Computed values

With PET-MAD-S 1.6 (machine-learned potential), we obtain for PbSi₅C₄Ge₂ in P3m1, trigonal a cell volume V (Z = 1) of 177.4 Å³ and a volume per atom of 14.78 Å³.

With SevenNet-0 (machine-learned potential), we obtain for Hg₃P₂ (mercuric phosphide) in Pn-3m, cubic a cell volume V (10 atoms) of 267.7 Å³.

Calculations on full-Heusler Co₂CrGa with LDA yield a cell volume V of 175.7 Å³ and a number of atoms in the cell of 16.

Calculations on CuIn₅S₈ in P-42m, tetragonal with r2SCAN yield a cell volume V (Z = 1) of 348.7 Å³.

With HSE12s+SOC, we obtain for Zr₃PdAl₃Si₂ in P-62m, hexagonal a cell volume V of 151.4 Å³, a number of atoms in the cell of 9 and a volume per atom of 16.82 Å³.

Calculations on Na₃RhSi in P-6m2, hexagonal with r2SCAN yield a cell volume V of 141.8 Å³, a number of formula units Z of 1 and a volume per atom of 28.37 Å³.

With r²SCAN+rVV10, we obtain for RbAg2SbCl6 in R3 a cell volume V (hexagonal axes) of 827.1 Å³ and a number of atoms in the cell of 30.

With r²SCAN+SOC, we obtain for HfZr₃Ge₄Sb₄ in I4mm, tetragonal a cell volume V of 505.6 Å³ and a number of formula units Z of 2.

With PET-MAD-S 1.6 (machine-learned potential), we obtain for PtAgIrAu3 in P4mm a cell volume V (6 atoms) of 99.67 Å³.

With PBEsol, we obtain for BiS₂ (bismuth disulfide) in C2/m, monoclinic a cell volume V of 554.8 Å³, a number of formula units Z of 8 and a volume per atom of 23.12 Å³.

With r2SCAN, we obtain for VCoSi in Pnma, orthorhombic a cell volume V of 143.0 Å³ and a number of formula units Z of 4.

With r2SCAN, we obtain for MgTiCuZn in F-43m, cubic a cell volume V (16 atoms) of 240.9 Å³.

With EAM (force field), we obtain for AgCoAl2 in R3m a cell volume V (hexagonal axes) of 183.9 Å³ and a number of atoms in the cell of 12.

With r2SCAN, we obtain for La₃Ga₅GeO₁₄ (lanthanum gallium germanate) in P3, trigonal a cell volume V of 297.6 Å³ and a number of atoms in the cell of 23.

Calculations on MgZr4Zn3 in P4/mmm with r2SCAN yield a cell volume V (8 atoms) of 152.8 Å³ and a volume per atom of 19.10 Å³.

Calculations on La2ScTe2S2 in I4/mmm with PBEsol yield a cell volume V (14 atoms) of 367.9 Å³.

With SevenNet-l3i5 (machine-learned potential), we obtain for FeCoSi₄ in R-3m, rhombohedral a cell volume V (hexagonal axes) of 232.1 Å³ and a number of atoms in the cell of 18.

With r2SCAN, we obtain for Cr3Ge in Pm-3n a cell volume V (8 atoms) of 102.2 Å³.

With r2SCAN, we obtain for CsSc₃ZrS₆ in P2₁/m, monoclinic a cell volume V of 546.7 Å³ and a number of formula units Z of 2.

With r2SCAN, we obtain for SrAlGeN₃ in P2₁, monoclinic a cell volume V of 158.2 Å³ and a number of formula units Z of 2.

Calculations on NiAgGe₂ in P2₁/m, monoclinic with HSE06 yield a cell volume V (8 atoms) of 127.5 Å³.

With PET-OMAD-S (machine-learned potential), we obtain for Hg₄SSeTe₂ in P3m1, trigonal a cell volume V of 492.0 Å³ and a number of formula units Z of 2.

With PBE, we obtain for Ba3PBi in P-6m2 a cell volume V (5 atoms) of 249.1 Å³ and a volume per atom of 49.81 Å³.

Calculations on V₃Al₂C₂N₃ in R3m, rhombohedral with PBEsol yield a cell volume V (hexagonal axes) of 257.7 Å³ and a number of atoms in the cell of 30.